* trigonal SrYInBr<sub>6</sub> (space group P-31c): HSE06 computed min. direct gap 3.99 eV, computed band gap in the presence of spin-orbit coupling 3.75 eV
* tetragonal indium(II) selenide (InSe) (space group I4/mmm): r2SCANh computed min. direct gap 1.56 eV, density 6.47 g cm⁻³, ΔE vs. competing phases 87 meV atom⁻¹ [measured: InSe (layered): smallest direct gap 1.42 eV (optical); InSe (rhombohedral, R3m): density 5.53 g/cm³]
* orthorhombic Sr<sub>3</sub>Sn<sub>2</sub>O<sub>7</sub> (space group Cmcm): HSE06 computed min. direct gap 4.21 eV
* AgCrO2F2 (space group P21/m): HSE06 computed min. direct gap 1.90 eV
* trigonal Mg<sub>3</sub>Nb<sub>6</sub>O<sub>11</sub> (space group P-3m1): HSE06 computed min. direct gap 1.71 eV, computed band gap in the presence of spin-orbit coupling 1.18 eV, density 5.72 g cm⁻³, ΔE vs. competing phases -24 meV atom⁻¹
* orthorhombic Ba<sub>2</sub>Nd<sub>2</sub>Fe<sub>4</sub>O<sub>11</sub> (space group Cmmm): r2SCAN+U (remark: 4f levels left out) computed min. direct gap 2.59 eV
* orthorhombic Si<sub>2</sub>BP (space group P222<sub>1</sub>): HSE06 computed min. direct gap 0.54 eV
* triclinic Ca<sub>2</sub>LaMoO<sub>6</sub> (space group P-1): HSE06 computed min. direct gap 1.76 eV
* orthorhombic CsCuCl<sub>2</sub>F (space group Fmmm): r2SCAN+rVV10 computed min. direct gap 0.75 eV
* Pb2SnO6 (space group P42/mnm): HSE06 computed min. direct gap 1.00 eV, density 8.78 g cm⁻³, ΔE vs. competing phases 12 meV atom⁻¹
* monoclinic NaCuZn<sub>2</sub>Cl<sub>6</sub> (space group C2/c): HSE06 computed min. direct gap 3.64 eV, computed band gap in the presence of spin-orbit coupling 3.62 eV
* Na2TlAgF6 (space group R3): HSE06 computed min. direct gap 2.72 eV, computed band gap in the presence of spin-orbit coupling 2.62 eV, computed smallest direct gap including spin–orbit coupling (SOC) 2.62 eV
* MnH2F6 (space group C2/c, monoclinic): r2SCAN+U+rVV10 computed min. direct gap 2.85 eV
* tetragonal CsRbPbBr<sub>4</sub> (space group I4mm): HSE06 computed min. direct gap 2.78 eV, computed band gap in the presence of spin-orbit coupling 1.90 eV, computed smallest direct gap including spin–orbit coupling (SOC) 1.90 eV
* hexagonal CsSb<sub>4</sub>O<sub>6</sub>I (space group P6/mmm): HSE06 computed min. direct gap 3.62 eV, computed band gap in the presence of spin-orbit coupling 3.15 eV, computed smallest direct gap including spin–orbit coupling (SOC) 3.49 eV
* K2Ge(IO3)6 (space group R-3): HSE06 computed min. direct gap 4.70 eV, computed band gap in the presence of spin-orbit coupling 4.48 eV, computed smallest direct gap including spin–orbit coupling (SOC) 4.64 eV